Computed values

According to DFT-HSE06, In15IrO24 (C2, No. 5) has a total spin moment of 0.00 μB/formula unit.
According to DFT-r2SCAN, GaTi36O18 (P3m1, No. 156) has a net magnetic moment per formula unit of 0.00 μB.
According to DFT-r2SCAN, KBC5 (I-4m2, No. 119) has a magnetic moment of 0.00 μB per formula unit.
At the DFT-r2SCAN level, Y2FeGe4 (P2_1, No. 4) shows a magnetic moment of 0.00 μB per formula unit.
At the HSEsol level, ScIn15Te8Se16 (Cm) shows a magnetic moment per formula unit of 0.00 μB.
At the r2SCAN+rVV10 level, VNBr2 (Imm2, No. 44) shows a net magnetic moment per formula unit of 0.00 μB.
At the DFT-r2SCAN level, CuCd2GaSe4 (I-42m) shows a net moment of 0.00 μB/formula unit.
According to v2-sregTM, Co5NiCu4 (P3m1, No. 156) (remark: another spin order may be lower) has a total spin moment of 8.65 μB per formula unit.
According to r2SCAN+rVV10, K5(CN2)2(NH2) (Pccn, No. 56) has a magnetic moment per formula unit of 0.00 μB.
At the DFT-r2SCAN level, Ti3Mn3InAs (Amm2, No. 38) (remark: doubtful; another spin order may be lower) shows a magnetic moment per formula unit of 5.75 μB.
According to DFT-HSE06, Ag6Al5Si6BO24 (P2, No. 3) has a magnetic moment of 0.00 μB/formula unit.
According to DFT-r2SCAN, Ta2C (R-3m, No. 166) has a magnetic moment of 0.00 μB per formula unit.
According to DFT-PBEsol, Mn3Co4Si (P4/mmm, No. 123) (remark: another spin order may be lower) has a total spin moment of 12.98 μB/formula unit.
At the DFT-r2SCAN level, Cu5TeS3 (R3m, No. 160) shows a magnetic moment of 0.00 μB/formula unit.
At the DFT-r2SCAN level, V3SnO8 (Immm, No. 71) (remark: another spin order may be lower) shows a total spin moment per formula unit of 3.0 μB.
At the r2SCAN+rVV10 level, ι-Ce7O12 shows a total spin moment of 4.00 μB per formula unit.
At the DFT-r2SCAN level, K3RuCl2F6 (P-3m1) shows a net moment of 0.00 μB per formula unit.
At the r2SCAN+rVV10 level, Ba2AuUS5 (Cmc2_1, No. 36) shows a total magnetic moment per formula unit of 1.36 μB.
At the DFT-r2SCAN level, Y7In8GeTe16 (R-3m, No. 166) shows a magnetic moment of 0.00 μB per formula unit.
According to DFT-r2SCAN, Hf3Nb3Sn2 (R32) has a net magnetic moment of 0.00 μB per formula unit.
At the r2SCAN+D4 level, NbO2I (Pnma, No. 62) shows a total magnetic moment of 0.00 μB/formula unit.
According to r2SCANh, Na7BiO6 (R3, No. 146) has a net magnetic moment of 0.00 μB per formula unit.
According to r2SCAN+rVV10, NiSbS3 (C2/m, No. 12) has a total magnetic moment per formula unit of 0.00 μB.
At the DFT-r2SCAN level, V7FeAg4O16 (Pm) (remark: another spin order may be lower) shows a magnetic moment of 15.01 μB per formula unit.